Calculated properties

Compound  Symmetry  Theory  Cutoff MFP giving half of the total lattice thermal conductivity at 300 K by the BTE with the r2SCAN meta-GGA [nm]  4-phonon to total scattering rate ratio for heat-carrying modes (phonon BTE, r2SCAN, 300 K) [%]
LaCrOS2  Pnma  r2SCAN meta-GGA  38.4  4.0